{"compound": "Mn2TeI8", "space_group": "C2/m", "method": "r2SCAN+U+rVV10", "mean Mn Bader volume [Å^3]": 16.3, "mean Te Bader volume [Å^3]": 24.0, "mean I Bader volume [Å^3]": 48.3}
{"compound": "CaCrP2O7", "space_group": "P-1", "method": "r2SCAN+U", "remark": "without LO-TO splitting", "highest Γ-point phonon frequency [cm⁻¹]": 1173}
{"compound": "InGa3PSbAs2", "space_group": "Pmm2", "method": "r2SCAN", "formation energy from the elements [eV/atom]": -0.37}
{"compound": "Bi2InTe4", "space_group": "R-3m", "method": "PBEsol with spin–orbit coupling", "transition temperature Tc calculated with μ* set to 0.10 [K]": 8.5, "transition temperature Tc calculated with μ* set to 0.16 [K]": 6.3}
{"compound": "Sc4Co2Ru", "space_group": "R-3m", "system": "99Ru Mössbauer spectrum", "method": "r2SCAN", "Ru IS vs. Ru metal [mm/s]": 0.00, "quadrupole coupling eQV_zz at the Ru site [mm/s]": 0.19, "EFG tensor eigenvalue Vzz for Ru [×10²¹ V/m²]": 2.42, "EFG asymmetry parameter η at the Ru site": 0.00}
{"compound": "In40O60 glass", "system": "nickel interstitial, site-averaged, EF at VBM, μ_Ni from fcc Ni", "method": "r2SCAN", "remark": "the same calculation in HSE06 failed its lab check; a learned potential made the glass; only 2 of 6 sites gave a value", "formation energy of the defect with charge +1 [eV]": -0.99}
{"compound": "Ho3O4I", "space_group": "Cmcm", "method": "HSE06", "remark": "4f levels left out", "computed bandgap energy [eV]": 5.50}
{"compound": "MnCr2WO8", "space_group": "Cmmm", "method": "r2SCAN+U", "conduction-band density-of-states effective mass [m_e]": 1.7, "electron effective density of states (Nc) at 300 K [per cm³]": 5.6e+19, "energy distance to the next-lowest conduction band with the same spin orientation [eV]": 0.15, "hole effective mass mp* [m_e]": 4.3, "effective hole mass for density of states calculations [m_e]": 6.3, "valence band effective density of states Nv at 300 K [per cm³]": 3.9e+20}
{"compound": "Rb2KCdH5", "space_group": "I4/mcm", "method": "r2SCAN", "H 1s orbital occupancy per atom": 1.6, "barycentre of the filled part of the H 1s band referenced to the valence band edge Ev [eV]": -1.48}
{"compound": "Cu2ZnSiSeS3", "space_group": "Pc", "method": "HSE06", "computed bandgap energy [eV]": 2.74}
{"compound": "Sc6Ru5Al7", "space_group": "P63/mcm", "method": "r2SCAN", "EFG tensor eigenvalue Vzz for Sc [×10²¹ V/m²]": 1.67, "EFG asymmetry parameter η at the Sc site": 0.15, "modulus of the scandium nuclear quadrupole coupling e²Qq/h [MHz]": 8.87, "highest NQR transition frequency for Sc [MHz]": 1.90}
{"compound": "MgTa2F12", "space_group": "R-3", "method": "r2SCAN", "shear elastic modulus [GPa]": 15, "elastic modulus (E) [GPa]": 34}
{"compound": "K2CaSnBr6", "space_group": "R3", "method": "r2SCAN+rVV10", "EFG tensor eigenvalue Vzz for Ca [×10²¹ V/m²]": 0.33, "EFG asymmetry parameter η at the Ca site": 0.00, "modulus of the calcium nuclear quadrupole coupling e²Qq/h [MHz]": 0.327, "highest NQR transition frequency for Ca [MHz]": 0.070, "EFG tensor eigenvalue Vzz for Sn [×10²¹ V/m²]": 0.76, "EFG asymmetry parameter η at the Sn site": 0.00}
{"compound": "Fe4Rh2Ir3", "space_group": "C2/m", "method": "r2SCAN", "plasma energy [eV]": 2.86, "RMS Fermi velocity [×10⁵ m/s]": 2.66, "ρ0 × λ [×10⁻¹⁶ Ω m²]": 17.1, "ωp,min [eV]": 2.33, "largest principal value of ωp [eV]": 3.25, "resistivity–mean free path product along the best axis [×10⁻¹⁶ Ω m²]": 13.1}
{"compound": "CaLaPd5Si2", "space_group": "P4/mmm", "method": "r2SCAN", "orbital-resolved DOS at EF for Ca 3d (eV⁻¹ per Ca atom)": 0.42, "orbital-resolved DOS at EF for La 5d (eV⁻¹ per La atom)": 0.28, "orbital-resolved DOS at EF for La 4f (eV⁻¹ per La atom)": 0.045, "orbital-resolved DOS at EF for Pd 4d (eV⁻¹ per Pd atom)": 0.21, "orbital-resolved DOS at EF for Si 3p (eV⁻¹ per Si atom)": 0.58}
{"compound": "Rh4ZnAl5", "space_group": "P4/mmm", "method": "r2SCAN", "EFG tensor eigenvalue Vzz for Zn [×10²¹ V/m²]": -0.46, "EFG asymmetry parameter η at the Zn site": 0.00, "modulus of the zinc nuclear quadrupole coupling e²Qq/h [MHz]": 1.35, "highest NQR transition frequency for Zn [MHz]": 0.404}
{"compound": "CaRh4As2", "space_group": "P42/mnm", "method": "r2SCAN", "shear elastic modulus [GPa]": 60.9, "elastic modulus (E) [GPa]": 163, "ν": 0.34, "calculated density [g/cc]": 8.80, "bulk modulus [GPa]": 171, "universal anisotropy index A^U": 0.50}
{"compound": "film of monoclinic MoO2 (010) on cubic Ca (100), fit 4", "method": "r2SCAN+rVV10", "separation work [J m-2]": 2.46, "shortest interatomic distance across the interface [Å]": 2.23, "work function of the film minus that of the substrate [eV]": 1.95}
{"compound": "Sn5SSe3Te", "space_group": "R3m", "method": "r2SCAN", "atomic volume [Å³/atom]": 28.2}
{"compound": "SrNi4P2", "space_group": "P42/mnm", "method": "HSE06", "remark": "doubtful: it includes the strain energy of another functional's geometry", "formation energy from the elements [eV/atom]": -0.56}
{"compound": "AuRhGe2S6", "space_group": "Pbcn", "method": "r2SCAN+rVV10", "magnetic moment [μB per atom]": 0.00}
{"compound": "Ag4Ru4O13", "space_group": "P2/c", "system": "compare: elements", "method": "PBEsol", "volume calculated with the PBEsol functional [Å³/atom]": 11.96, "E_form at the PBEsol level [eV/atom]": -0.650, "largest atomic magnetic moment calculated with the PBEsol functional [Bohr magnetons]": 0.00}
{"compound": "CaY4Au5", "space_group": "P4/mmm", "method": "r2SCAN", "bulk modulus K [GPa]": 82}
{"compound": "CuGePS", "space_group": "R3m", "method": "r2SCAN", "bulk modulus K [GPa]": 87}